Calculated properties

Co₂CuSnGe in Pmma by r²SCAN → energy above the hull (EAH) 47 meV/atom, crystal binding energy relative to isolated atoms 4.09 eV/atom, Fermi-level density of states 0.44 per eV per atom, γ_bare 5.25 mJ/(mol K²), mass per unit volume 8.90 g/cm3, formation energy E_f calculated with spin–orbit coupling (SOC) 0.006 eV/atom
U₂Ti₃Si₄ in P2₁/c by r²SCAN → energy above the hull (EAH) 0.0 meV/atom, crystal binding energy relative to isolated atoms 5.50 eV/atom, Fermi-level density of states 0.81 per eV per atom, γ_bare 17.28 mJ/(mol K²), mass per unit volume 7.64 g/cm3, formation energy E_f calculated with spin–orbit coupling (SOC) -0.666 eV/atom
CrMn₃Ni₁₂ in P4/mmm by r²SCAN → energy above the hull (EAH) 8 meV/atom, crystal binding energy relative to isolated atoms 4.46 eV/atom, Fermi-level density of states 0.58 per eV per atom, γ_bare 21.9 mJ/(mol K²), mass per unit volume 8.61 g/cm3
MgTi₂Pt₃ in Cmmm by r²SCAN → energy above the hull (EAH) 32 meV/atom, crystal binding energy relative to isolated atoms 5.64 eV/atom, Fermi-level density of states 0.54 per eV per atom, γ_bare 7.56 mJ/(mol K²), mass per unit volume 12.65 g/cm3, formation energy E_f calculated with spin–orbit coupling (SOC) -0.933 eV/atom
Mg2NiIr5B2 in P4/mbm by r²SCAN → energy above the hull (EAH) 0.0 meV/atom, crystal binding energy relative to isolated atoms 6.04 eV/atom, Fermi-level density of states 0.37 per eV per atom, γ_bare 8.7 mJ/(mol K²), mass per unit volume 14.33 g/cm3, formation energy E_f calculated with spin–orbit coupling (SOC) -0.411 eV/atom
Mg3Ag2Au in P-3m1 by r²SCAN → energy above the hull (EAH) 0.0 meV/atom, crystal binding energy relative to isolated atoms 2.74 eV/atom, Fermi-level density of states 0.26 per eV per atom, γ_bare 3.66 mJ/(mol K²), mass per unit volume 7.56 g/cm3, formation energy E_f calculated with spin–orbit coupling (SOC) -0.365 eV/atom
SmRuSi in P4/nmm by r²SCAN → energy above the hull (EAH) 0.0 meV/atom, Fermi-level density of states 0.72 per eV per atom, γ_bare 5.10 mJ/(mol K²), mass per unit volume 7.75 g/cm3
TaNb₅Ir₂ in P4̄m2 by r²SCAN → energy above the hull (EAH) 0.0 meV/atom, crystal binding energy relative to isolated atoms 7.29 eV/atom, Fermi-level density of states 0.49 per eV per atom, γ_bare 9.20 mJ/(mol K²), mass per unit volume 12.53 g/cm3, formation energy E_f calculated with spin–orbit coupling (SOC) -0.512 eV/atom
KCu₃F₆ in P1 by r²SCAN → energy above the hull (EAH) 94 meV/atom, crystal binding energy relative to isolated atoms 3.71 eV/atom, Fermi-level density of states 0.26 per eV per atom, γ_bare 6.2 mJ/(mol K²), mass per unit volume 4.37 g/cm3
Te₃Se in Pmmn by r²SCAN+rVV10 → energy above the hull (EAH) 117 meV/atom, crystal binding energy relative to isolated atoms 2.45 eV/atom, Fermi-level density of states 0.24 per eV per atom, γ_bare 2.28 mJ/(mol K²), mass per unit volume 6.31 g/cm3, formation energy E_f calculated with spin–orbit coupling (SOC) 0.102 eV/atom
Ba3NiIr2O9 in P63/mmc by r²SCAN → energy above the hull (EAH) 16 meV/atom, crystal binding energy relative to isolated atoms 5.25 eV/atom, Fermi-level density of states 0.48 per eV per atom, γ_bare 16.8 mJ/(mol K²), mass per unit volume 8.16 g/cm3, formation energy E_f calculated with spin–orbit coupling (SOC) -1.893 eV/atom
YMg₇Zn₅ in Imm2 by r²SCAN → energy above the hull (EAH) 11 meV/atom, crystal binding energy relative to isolated atoms 1.96 eV/atom, Fermi-level density of states 0.28 per eV per atom, γ_bare 8.5 mJ/(mol K²), mass per unit volume 3.95 g/cm3
ScRh3In2 in Cmmm by r²SCAN → energy above the hull (EAH) 12 meV/atom, crystal binding energy relative to isolated atoms 4.97 eV/atom, Fermi-level density of states 0.29 per eV per atom, γ_bare 4.14 mJ/(mol K²), mass per unit volume 9.86 g/cm3
CaPt₂GaGe in P4/nmm by r²SCAN → energy above the hull (EAH) 0.0 meV/atom, crystal binding energy relative to isolated atoms 4.94 eV/atom, Fermi-level density of states 0.56 per eV per atom, γ_bare 6.60 mJ/(mol K²), mass per unit volume 10.21 g/cm3, formation energy E_f calculated with spin–orbit coupling (SOC) -0.883 eV/atom
Y₃Ni₈Cu in R3m by r²SCAN → energy above the hull (EAH) 33 meV/atom, crystal binding energy relative to isolated atoms 4.77 eV/atom, Fermi-level density of states 0.67 per eV per atom, γ_bare 19.0 mJ/(mol K²), mass per unit volume 7.82 g/cm3
La₅ScSe₆ in C2/m by r²SCAN+rVV10 → energy above the hull (EAH) 40 meV/atom, crystal binding energy relative to isolated atoms 5.63 eV/atom, Fermi-level density of states 0.64 per eV per atom, γ_bare 18.0 mJ/(mol K²), mass per unit volume 6.28 g/cm3
CaAu₅ in F4̄3m by r²SCAN → energy above the hull (EAH) 1 meV/atom, crystal binding energy relative to isolated atoms 3.64 eV/atom, Fermi-level density of states 0.25 per eV per atom, γ_bare 3.48 mJ/(mol K²), mass per unit volume 14.38 g/cm3, formation energy E_f calculated with spin–orbit coupling (SOC) -0.443 eV/atom
MnPt₂Cu₆ in C2/m by r²SCAN → energy above the hull (EAH) 47 meV/atom, crystal binding energy relative to isolated atoms 4.42 eV/atom, Fermi-level density of states 0.32 per eV per atom, γ_bare 6.75 mJ/(mol K²), mass per unit volume 12 g/cm3, formation energy E_f calculated with spin–orbit coupling (SOC) -0.188 eV/atom
Ca5Al4 in C2/m by r²SCAN → energy above the hull (EAH) 56 meV/atom, crystal binding energy relative to isolated atoms 2.96 eV/atom, Fermi-level density of states 0.61 per eV per atom, γ_bare 12.96 mJ/(mol K²), mass per unit volume 1.93 g/cm3
Re₃Pd in P6₃/mmc by r²SCAN → energy above the hull (EAH) 0.0 meV/atom, crystal binding energy relative to isolated atoms 6.74 eV/atom, Fermi-level density of states 0.35 per eV per atom, γ_bare 3.28 mJ/(mol K²), mass per unit volume 18.96 g/cm3, formation energy E_f calculated with spin–orbit coupling (SOC) -0.040 eV/atom
PtAu2Zn6 in Fmmm by r²SCAN → energy above the hull (EAH) 47 meV/atom, crystal binding energy relative to isolated atoms 2.64 eV/atom, Fermi-level density of states 0.24 per eV per atom, γ_bare 5.04 mJ/(mol K²), mass per unit volume 12.24 g/cm3, formation energy E_f calculated with spin–orbit coupling (SOC) -0.264 eV/atom
CePu2O4 in Fd-3m by r²SCAN+U → energy above the hull (EAH) 139 meV/atom, Fermi-level density of states 0.62 per eV per atom, γ_bare 10.22 mJ/(mol K²), mass per unit volume 9.23 g/cm3, density of states at the Fermi energy including spin-orbit interaction 0.62 per eV per atom
BaBiSb in Cmcm by r²SCAN+rVV10 → energy above the hull (EAH) 27 meV/atom, crystal binding energy relative to isolated atoms 3.36 eV/atom, Fermi-level density of states 0.26 per eV per atom, γ_bare 1.80 mJ/(mol K²), mass per unit volume 7.23 g/cm3, formation energy E_f calculated with spin–orbit coupling (SOC) -0.849 eV/atom
MgHfPtCu in F4̄3m by r²SCAN → energy above the hull (EAH) 33 meV/atom, crystal binding energy relative to isolated atoms 5.06 eV/atom, Fermi-level density of states 0.52 per eV per atom, γ_bare 4.84 mJ/(mol K²), mass per unit volume 11.69 g/cm3, formation energy E_f calculated with spin–orbit coupling (SOC) -0.639 eV/atom
Sr₂ZnNbO₆ in R3̄ by r²SCAN → energy above the hull (EAH) 69 meV/atom, crystal binding energy relative to isolated atoms 5.51 eV/atom, Fermi-level density of states 0.29 per eV per atom, γ_bare 6.8 mJ/(mol K²), mass per unit volume 5.68 g/cm3
RbBaCrS₄ in P2₁/m by r²SCAN+rVV10 → energy above the hull (EAH) 75 meV/atom, crystal binding energy relative to isolated atoms 4.11 eV/atom, Fermi-level density of states 0.35 per eV per atom, γ_bare 5.81 mJ/(mol K²), mass per unit volume 3.50 g/cm3
YRh2Pd3 in Cmmm by r²SCAN → energy above the hull (EAH) 169 meV/atom, crystal binding energy relative to isolated atoms 4.97 eV/atom, Fermi-level density of states 0.81 per eV per atom, γ_bare 11.52 mJ/(mol K²), mass per unit volume 9.88 g/cm3
FeRu₄Ga₃ in I4/mmm by r²SCAN → energy above the hull (EAH) 0.0 meV/atom, crystal binding energy relative to isolated atoms 5.08 eV/atom, Fermi-level density of states 0.70 per eV per atom, γ_bare 13.20 mJ/(mol K²), mass per unit volume 10.44 g/cm3
Hf₃Ti₂In₄ in C2/m by r²SCAN → energy above the hull (EAH) 37 meV/atom, crystal binding energy relative to isolated atoms 4.44 eV/atom, Fermi-level density of states 0.50 per eV per atom, γ_bare 10.62 mJ/(mol K²), mass per unit volume 9.74 g/cm3, formation energy E_f calculated with spin–orbit coupling (SOC) -0.219 eV/atom
Ra₃In₂Bi₄ in C2/m by r²SCAN+rVV10 → energy above the hull (EAH) 0.0 meV/atom, crystal binding energy relative to isolated atoms 3.02 eV/atom, Fermi-level density of states 0.14 per eV per atom, γ_bare 2.97 mJ/(mol K²), mass per unit volume 7.92 g/cm3, formation energy E_f calculated with spin–orbit coupling (SOC) -0.745 eV/atom
Y₂Cu₄Ge₃Si in P4̄m2 by r²SCAN → energy above the hull (EAH) 61 meV/atom, crystal binding energy relative to isolated atoms 4.52 eV/atom, Fermi-level density of states 0.33 per eV per atom, γ_bare 7.8 mJ/(mol K²), mass per unit volume 6.84 g/cm3
CuMnHfS₄ in Imma by r²SCAN → energy above the hull (EAH) 2 meV/atom, crystal binding energy relative to isolated atoms 4.79 eV/atom, Fermi-level density of states 0.08 per eV per atom, γ_bare 1.40 mJ/(mol K²), mass per unit volume 5.29 g/cm3, formation energy E_f calculated with spin–orbit coupling (SOC) -1.178 eV/atom